formula  space group  functional  remark  result
Zr2Hf  P6/mmm, hexagonal  SevenNet-0 (machine-learned potential)  -  lowest optical phonon at the zone centre (negative if imaginary) -38.68 cm⁻¹
La3Si4  Immm, orthorhombic  DFT-r2SCAN  another defect is cheaper  energy of the cheapest swap of two unlike atoms 3.92 eV
ScNa3Br6  P-31c, trigonal  r2SCAN+rVV10  -  bulk over shear modulus 2.58; longitudinal sound speed 2.98 km/s; transverse sound speed 1.51 km/s; mean sound speed 1.69 km/s; Debye temperature 163 K; minimum lattice thermal conductivity 0.35 W/(m K)
CsPbAsO4  P21/m  DFT-r2SCAN  -  energy above hull 18 meV/atom; cohesive energy 4.16 eV/atom; density 5.37 g/cm³; formation energy with spin-orbit coupling -1.585 eV/atom
W3Ti  P4/mmm, tetragonal  DFT-r2SCAN  -  field gradient Vzz (Ti) -0.07 ×10²¹ V/m²; field gradient's asymmetry (Ti) 0.00; quadrupole coupling size (Ti) 0.416 MHz; highest NQR line (Ti) 0.089 MHz
InCs2Br3Cl2  Cm, monoclinic  PET-OMat-S+D3(BJ) (machine-learned potential)  -  volume 39 Å³/atom
Fr2Se  Fm-3m, cubic  DFT-HSE06  -  lattice constant a 8.599 Å; density 5.485 g/cm³; mean distance to the nearest neighbour 3.723 Å; shortest distance between two atoms 3.723 Å
C12H15F3N4O2Sn  P-1, triclinic  r2SCAN+rVV10 shifted to the HSE06 gap  -  refractive index at 589 nm (at 36° from c) 1.62; refractive index at 589 nm (at 47° from a) 1.69; refractive index at 589 nm (at 5° from b) 1.78